First-principles data

When the (001) surface plane of H1 Na3 O8 S2 in P2_1/c (outermost layer O, subsurface Na (out of NaO), O (out of NaO) and SO) is calculated with r²SCAN, the surface energy is 0.37 J m-2.
We ran r²SCAN on the (110) surface plane of Bi1 Hg1 Na3 O1 in Cmcm and found that its electron work function is 3.04 eV.
When Fe3Al (Fm-3m) is measured, a = 5.789 Å (DO3, 298 K). We ran rVV10 on Fe3Al in Fm-3m and found that its a-axis lattice constant is 5.752 Å.
When B1 La1 Rh2 Zn2 in P4/mmm is calculated with mBEEF, the volume per atom is 16.3 A^3/atom.
We ran r²SCAN on Mn1 Rh4 Ru1 in P4/mmm and found that its shear modulus is 150 GPa, its elastic modulus is 372 GPa, its Poisson's ratio is 0.24, its calculated density is 11.6 g/cm^3, its B is 243 GPa and its elastic anisotropy index Aᵁ is 0.35.
When Li2Lu2Pd2SiGe in R3m (2 + 2 superlattice) is calculated with SevenNet-0 (machine-learned potential), the volume per atom is 16.4 A^3/atom.
We ran r²SCAN on Y4Pt3Cu in Pmm2 (remark: metallic, and in good metals electrons carry most of the heat) and found that its B/G is 3.15, its longitudinal sound velocity is 3.86 km/s, its transverse acoustic velocity is 1.82 km/s, its Debye sound velocity vD is 2.05 km/s, its θD is 218 K and its minimum lattice thermal conductivity κ_min is 0.53 W/(m·K).
When Cu1 Rh1 Sc1 Zn1 in I-4m2 is calculated with r²SCAN, the real part ε1 of the complex permittivity for 633 nm light is 0.92 and the imaginary part of the dielectric constant at a wavelength of 633 nm is 17.
When Al1 Cu1 Ti6 in P-6m2 is calculated with r²SCAN, the volume per atom is 16.2 A^3/atom.
We ran r²SCAN on MgPd5Al in P4/mmm and found that its optical absorption per unit volume of a small spherical particle in water between 400 and 700 nm is 19 μm²/μm³ and its optical absorption per unit volume of a small spherical particle in water between 700 and 1350 nm is 6.4 μm²/μm³.
We ran r²SCAN on Hf2ZnSi in P21/m and found that its zz component of the Zn electric-field-gradient tensor in its principal axis system is 3.07 ×10²¹ V/m², its Zn-site field-gradient asymmetry parameter is 0.42, its size of the Zn NMR quadrupolar coupling CQ is 9.05 MHz, its max. NQR freq. (Zn) is 2.63 MHz, its zz component of the Si electric-field-gradient tensor in its principal axis system is 0.63 ×10²¹ V/m² and its Si-site field-gradient asymmetry parameter is 0.77.
When the (123) surface plane of Ga4 Mg7 Sr3 in Immm is calculated with r²SCAN, the surface energy is 0.72 J m-2.
When Zr3NiRhPdAl3 in P-6 is calculated with r²SCAN, the phonon cutoff energy is 42 meV.
When the (110) surface plane of Ba1 Ir1 O2 in Cmcm (outermost layer Ba, subsurface O) is calculated with r²SCAN, the electron work function is 1.96 eV.
When monoclinic K3Fe(CN)6 in P2_1/c is calculated with r²SCAN, the conduction-band effective mass is 26.00 mₑ.
We ran r2SCAN+rVV10 on the (001) surface plane of Hg4 S2 Se1 Te1 in I-42m (outermost layer half a layer of Hg, subsurface 2 S and, on the other side, outermost layer half a layer of Hg, subsurface TeSe) and found that its mean E_surf is 0.25 J m-2 and its mean tensile surface stress averaged over in-plane directions is 0.2 N/m.
When B2 Ga2 N1 Sr1 in I4/mmm is calculated with MS2, the electronic density of states near the Fermi level (within about 0.2 eV) is 0.199 states/eV per atom.
When holes in HfNI in R-3m is calculated with r2SCAN + SOC (remark: The undoped crystal's own electrons and holes change the coefficient by 10 μV/K or more up to 10¹⁸ per cm³ at 900 K, and the second set's often at heavier doping and lower temperature too. Those values hang on the gap, and on giving electrons and holes the same relaxation time. r2SCAN usually makes a gap too narrow. HSE06 gives these bands a gap of 1.32 eV), the maximum power factor divided by relaxation time at room temperature is 4.3 ×10¹⁰ W/(m K² s), the maximum power factor divided by relaxation time at 600 K is 12 ×10¹⁰ W/(m K² s) and the maximum power factor divided by relaxation time at 900 K is 21 ×10¹⁰ W/(m K² s).
We ran r²SCAN on Ge2 Rh1 Ru1 Yb1 in I-4m2 and found that its ⟨q_Bader⟩(Yb) is 1.52 e, its ⟨q_Bader⟩(Ru) is -0.56 e, its ⟨q_Bader⟩(Rh) is -0.71 e and its ⟨q_Bader⟩(Ge) is -0.12 e.
We ran r²SCAN on Sm2Ru3Ge5 in Ibam and found that its density of states at the Fermi energy is 0.15 per eV per atom.
When Ge2 In4 Sr3 in C2/m is calculated with r²SCAN, the single-crystal elastic constant C11 is 72.0 GPa, the single-crystal elastic constant C12 is 31.5 GPa, the single-crystal elastic constant C13 is 10.5 GPa, the single-crystal elastic constant C22 is 84.4 GPa, the single-crystal elastic constant C23 is 26.1 GPa and the single-crystal elastic constant C33 is 89.3 GPa.
We ran r²SCAN on Au1 O4 P1 in I-4 and found that its ⟨q_Bader⟩(Au) is 1.37 e, its ⟨q_Bader⟩(P) is 3.86 e and its ⟨q_Bader⟩(O) is -1.31 e.
We ran GGA-PBEsol on TaCuSn in P63/mmc and found that its formation energy per atom is 0.09 eV/atom.
When alpha-Zr2N2S is calculated with HSE06 + SOC, the intrinsic electrical conductivity in the a direction divided by the relaxation time at 900 K is 0.00079 ×10¹⁸ per Ω m s and the intrinsic electrical conductivity in the c direction divided by the relaxation time at 900 K is 0.00063 ×10¹⁸ per Ω m s.